Calculated properties

| Crystal | Space group | Theory | Result |
|---|---|---|---|
| KNaLiCu3P2 | R3m | PET-MAD-S 1.6+D3(BJ) (machine-learned potential) | unit cell volume (hexagonal axes) 429.6 Å³; number of formula units Z 3; volume per atom 17.90 Å³ |
| Zr4N | Pm-3m | DFT-PBEsol | cell volume V 91.79 Å³; number of formula units Z 1 |